| Formula | Space group | Method | Result |
|---|---|---|---|
| Pb3GeO | Imma, orthorhombic | MACE-MPA-0 (machine-learned potential) | unit-cell volume (Z = 4) 494.1 Å³ |
| RuTe2 | Pa-3 | PET-OMat-S (machine-learned potential) | cell volume 268.8 Å³; number of formula units Z 4 |
| intermetallic LiTiRhPb | F-43m, cubic | r2SCAN | unit cell volume (Z = 4) 256.8 Å³ |
| HfZr2SiO8 | Amm2 | SevenNet-0 (machine-learned potential) | unit cell volume (Z = 2) 272.8 Å³ |
| normal spinel magnesium aluminium oxide | - | r2SCAN | unit cell volume (56 atoms) 527.0 Å³ |
| KCdGeAs2 | P-1, triclinic | r2SCAN+rVV10 | volume of the unit cell (20 atoms) 518.6 Å³; volume per atom 25.93 Å³ |
| Cu2CaGeS2Te2 | Fmm2 | HSE06 | unit cell volume 787.0 Å³; number of atoms in the cell 32; volume per atom 24.59 Å³ |
| cesium copper chromium sulfide Cs2Cu2CrS4 | P42/mcm, tetragonal | r2SCAN | unit cell volume (Z = 2) 440.8 Å³ |